Computed values

SOGGA gives monoclinic MnPtNi2 (C2/m, No. 12) a calculated energy gap of 0.00 eV.

r2SCAN+rVV10 predicts that tetragonal CuSc2Te2F4 (I4mm, No. 107) has a density of 4.34 g/cc, an energy relative to the most stable decomposition products of 76 meV per atom, an atomization energy per atom of 5.09 eV atom⁻¹ and a total DOS at the Fermi energy of 0.24 per eV per atom.

r2SCAN+rVV10 with HSE06 band edges predicts that monoclinic gallium oxide (100) with a tetragonal InGaAs2(100) [zincblende (110)] overlayer, lattice match 2 has a hole barrier from InGaAs2 into Ga2O3 of 2.91 eV and an electron barrier from Ga2O3 into InGaAs2 of -0.696 eV.

r2SCAN meta-GGA gives cubic Sr3Pd20P6 (Fm-3m, No. 225) an ε2^inter(0.5 eV) of 86, an ε2^inter(0.75 eV) of 47, an ε2^inter(1 eV) of 34, an ε2^inter(1.25 eV) of 21, an ε2^inter(1.5 eV) of 20 and an ε2^inter(2 eV) of 14.